DFT results

## Pr2O2S [P-3m1], electrons
DFT-HSE06 results
peak thermoelectric power factor per relaxation time at 300 K: 6.5 ×10¹⁰ W/(m K² s)
peak thermoelectric power factor per relaxation time at 600 K: 17 ×10¹⁰ W/(m K² s)
peak thermoelectric power factor per relaxation time at 900 K: 32 ×10¹⁰ W/(m K² s)

## SrCd2As2 [P-3m1], holes
r²SCAN+SOC results
remark: The undoped crystal's own electrons and holes change the coefficient by 10 μV/K or more up to 10¹⁸ per cm³ at 900 K, and the second set's often at heavier doping and lower temperature too. Those values hang on the gap, and on giving electrons and holes the same relaxation time. r2SCAN usually makes a gap too narrow. HSE06 gives these bands a gap of 0.84 eV
peak thermoelectric power factor per relaxation time at 300 K: 5.4 ×10¹⁰ W/(m K² s)
peak thermoelectric power factor per relaxation time at 600 K: 20 ×10¹⁰ W/(m K² s)
peak thermoelectric power factor per relaxation time at 900 K: 40 ×10¹⁰ W/(m K² s)

## scheelite-type LiBiF4, free carriers (electrons)
HSE06+SOC results
peak thermoelectric power factor per relaxation time at 300 K: 16 ×10¹⁰ W/(m K² s)
peak thermoelectric power factor per relaxation time at 600 K: 17 ×10¹⁰ W/(m K² s)
peak thermoelectric power factor per relaxation time at 900 K: 16 ×10¹⁰ W/(m K² s)

## InTe [R-3m], free carriers (electrons)
HSE06+SOC results
peak thermoelectric power factor per relaxation time at 300 K: 8.4 ×10¹⁰ W/(m K² s)
peak thermoelectric power factor per relaxation time at 600 K: 23 ×10¹⁰ W/(m K² s)
peak thermoelectric power factor per relaxation time at 900 K: 40 ×10¹⁰ W/(m K² s)

## Sn4SeS3 [Pm], holes
r²SCAN+SOC results
remark: The undoped crystal's own electrons and holes change the coefficient by 10 μV/K or more up to 10¹⁸ per cm³ at 900 K, and the second set's often at heavier doping and lower temperature too. Those values hang on the gap, and on giving electrons and holes the same relaxation time. r2SCAN usually makes a gap too narrow. HSE06 gives these bands a gap of 0.99 eV
maximum power factor per unit relaxation time (PF/τ) for Seebeck magnitudes ≥ 100 μV/K at 600 K: 12 ×10¹⁰ W/(m K² s)

## Mg2Si2AsP3 [C2], electrons
HSE06+SOC results
maximum power factor per unit relaxation time (PF/τ) for Seebeck magnitudes ≥ 100 μV/K at 300 K: 2.4 ×10¹⁰ W/(m K² s)
maximum power factor per unit relaxation time (PF/τ) for Seebeck magnitudes ≥ 100 μV/K at 600 K: 9.1 ×10¹⁰ W/(m K² s)
maximum power factor per unit relaxation time (PF/τ) for Seebeck magnitudes ≥ 100 μV/K at 900 K: 35 ×10¹⁰ W/(m K² s)

## MgAl2Te3Se [P1], free carriers (electrons)
r²SCAN+SOC results
maximum power factor per unit relaxation time (PF/τ) for Seebeck magnitudes ≥ 100 μV/K at 300 K: 6.2 ×10¹⁰ W/(m K² s)
maximum power factor per unit relaxation time (PF/τ) for Seebeck magnitudes ≥ 100 μV/K at 600 K: 36 ×10¹⁰ W/(m K² s)

## Cs(NH3)NH2 [Pnma], holes
r²SCAN+SOC results
remark: The holes are so heavy that they may hop rather than move in bands, which the calculation assumes
peak thermoelectric power factor per relaxation time at 300 K: 12 ×10¹⁰ W/(m K² s)
peak thermoelectric power factor per relaxation time at 600 K: 13 ×10¹⁰ W/(m K² s)
peak thermoelectric power factor per relaxation time at 900 K: 11 ×10¹⁰ W/(m K² s)

## C6H6CaCl2N2O [Pc], holes
r²SCAN+SOC results
remark: The holes are so heavy that they may hop rather than move in bands, which the calculation assumes
peak thermoelectric power factor per relaxation time at 300 K: 4.6 ×10¹⁰ W/(m K² s)

## BaIn2Se2S2 [Cccm], holes
r²SCAN+SOC results
maximum power factor per unit relaxation time (PF/τ) for Seebeck magnitudes ≥ 100 μV/K at 300 K: 5.6 ×10¹⁰ W/(m K² s)

## CuBS2 [P2_1], free carriers (electrons)
HSE06+SOC results
peak thermoelectric power factor per relaxation time at 300 K: 15 ×10¹⁰ W/(m K² s)
peak thermoelectric power factor per relaxation time at 600 K: 31 ×10¹⁰ W/(m K² s)
peak thermoelectric power factor per relaxation time at 900 K: 44 ×10¹⁰ W/(m K² s)

## Cu2CdSnSe2S2 [Fmm2], holes
r²SCAN+SOC results
remark: The undoped crystal's own electrons and holes change the coefficient by 10 μV/K or more up to 10¹⁸ per cm³ at 300 K, up to 10¹⁹ at 600 K and up to 10²⁰ at 900 K, and the second set's often at heavier doping and lower temperature too. Those values, of which some even have their sign reversed, hang on the gap, and on giving electrons and holes the same relaxation time. r2SCAN usually makes a gap too narrow. HSE06 gives these bands a gap of 0.82 eV
peak thermoelectric power factor per relaxation time at 300 K: 15 ×10¹⁰ W/(m K² s)
peak thermoelectric power factor per relaxation time at 600 K: 42 ×10¹⁰ W/(m K² s)
peak thermoelectric power factor per relaxation time at 900 K: 66 ×10¹⁰ W/(m K² s)

## Na2SiO2(OH)2·4H2O [P-1], free carriers (electrons)
r²SCAN+SOC results
peak thermoelectric power factor per relaxation time at 300 K: 3.0 ×10¹⁰ W/(m K² s)
peak thermoelectric power factor per relaxation time at 600 K: 8.3 ×10¹⁰ W/(m K² s)
peak thermoelectric power factor per relaxation time at 900 K: 15 ×10¹⁰ W/(m K² s)

## BaPdS2 [Cmcm], holes
HSE06+SOC results
peak thermoelectric power factor per relaxation time at 300 K: 14 ×10¹⁰ W/(m K² s)
peak thermoelectric power factor per relaxation time at 600 K: 26 ×10¹⁰ W/(m K² s)
peak thermoelectric power factor per relaxation time at 900 K: 33 ×10¹⁰ W/(m K² s)

## BaCa4Se5 [C2/m], free carriers (electrons)
HSE06+SOC results
peak thermoelectric power factor per relaxation time at 300 K: 10 ×10¹⁰ W/(m K² s)
peak thermoelectric power factor per relaxation time at 600 K: 28 ×10¹⁰ W/(m K² s)
peak thermoelectric power factor per relaxation time at 900 K: 48 ×10¹⁰ W/(m K² s)

## anti-bixbyite Be3N2, free carriers (electrons)
HSE06+SOC results
peak thermoelectric power factor per relaxation time at 300 K: 5.2 ×10¹⁰ W/(m K² s)
peak thermoelectric power factor per relaxation time at 600 K: 17 ×10¹⁰ W/(m K² s)
peak thermoelectric power factor per relaxation time at 900 K: 35 ×10¹⁰ W/(m K² s)

## SrCuAs [P6_3/mmc], holes
r²SCAN+SOC results
remark: The undoped crystal's own electrons and holes change the coefficient by 10 μV/K or more up to 10¹⁹ per cm³ at 300 K, up to 10¹⁹ at 600 K and up to 10²⁰ at 900 K, and the second set's often at heavier doping and lower temperature too. Those values hang on the gap, and on giving electrons and holes the same relaxation time. r2SCAN usually makes a gap too narrow. HSE06 gives these bands a gap of 0.49 eV
peak thermoelectric power factor per relaxation time at 300 K: 4.8 ×10¹⁰ W/(m K² s)
peak thermoelectric power factor per relaxation time at 600 K: 13 ×10¹⁰ W/(m K² s)
peak thermoelectric power factor per relaxation time at 900 K: 23 ×10¹⁰ W/(m K² s)

## Rb3MgH5 [I4/mcm], holes
r²SCAN+SOC results
peak thermoelectric power factor per relaxation time at 300 K: 4.3 ×10¹⁰ W/(m K² s)
peak thermoelectric power factor per relaxation time at 600 K: 10 ×10¹⁰ W/(m K² s)
peak thermoelectric power factor per relaxation time at 900 K: 14 ×10¹⁰ W/(m K² s)

## Bi3O3(AsO4) [R3m], free carriers (electrons)
HSE06+SOC results
peak thermoelectric power factor per relaxation time at 300 K: 17 ×10¹⁰ W/(m K² s)
peak thermoelectric power factor per relaxation time at 600 K: 30 ×10¹⁰ W/(m K² s)
peak thermoelectric power factor per relaxation time at 900 K: 37 ×10¹⁰ W/(m K² s)

## ZnInGaSe3S [P1], holes
HSE06+SOC results
peak thermoelectric power factor per relaxation time at 300 K: 11 ×10¹⁰ W/(m K² s)
peak thermoelectric power factor per relaxation time at 600 K: 31 ×10¹⁰ W/(m K² s)
peak thermoelectric power factor per relaxation time at 900 K: 49 ×10¹⁰ W/(m K² s)

## SrGa2O4 [P2_1/c], holes
HSE06+SOC results
remark: The holes are so heavy that they may hop rather than move in bands, which the calculation assumes
peak thermoelectric power factor per relaxation time at 300 K: 1.0 ×10¹⁰ W/(m K² s)
peak thermoelectric power factor per relaxation time at 600 K: 0.59 ×10¹⁰ W/(m K² s)
peak thermoelectric power factor per relaxation time at 900 K: 0.58 ×10¹⁰ W/(m K² s)

## Ge3Sb2O9 [P6_3/m], holes
r²SCAN+SOC results
peak thermoelectric power factor per relaxation time at 300 K: 5.3 ×10¹⁰ W/(m K² s)
peak thermoelectric power factor per relaxation time at 600 K: 14 ×10¹⁰ W/(m K² s)
peak thermoelectric power factor per relaxation time at 900 K: 21 ×10¹⁰ W/(m K² s)

## MgAl2Si6O16 [P1], free carriers (electrons)
r²SCAN+SOC results
peak thermoelectric power factor per relaxation time at 300 K: 3.0 ×10¹⁰ W/(m K² s)
peak thermoelectric power factor per relaxation time at 600 K: 8.4 ×10¹⁰ W/(m K² s)
peak thermoelectric power factor per relaxation time at 900 K: 15 ×10¹⁰ W/(m K² s)

## La2NCl3 [Ibam], holes
HSE06+SOC results
peak thermoelectric power factor per relaxation time at 300 K: 10 ×10¹⁰ W/(m K² s)
peak thermoelectric power factor per relaxation time at 600 K: 18 ×10¹⁰ W/(m K² s)
peak thermoelectric power factor per relaxation time at 900 K: 20 ×10¹⁰ W/(m K² s)